First-principles data

tetragonal Sc4CuZn (P4/mmm) by r2SCAN meta-GGA => plasma frequency 3.09 eV, rms band velocity at the Fermi level 3.01 ×10⁵ m/s, electrical resistivity times electron MFP 17.0 ×10⁻¹⁶ Ω m², minimum unscreened plasma frequency 2.47 eV, plasma frequency along the direction where it is highest 3.36 eV, ρλ along the most favorable axis 14.9 ×10⁻¹⁶ Ω m²